crystal; space group; method; ΔEf per N atom (RPA) [eV]
monoclinic MgNb2N4; Cc, No. 9; derived from the RPA on formation and cohesion (on PBEsol's orbitals); -1.60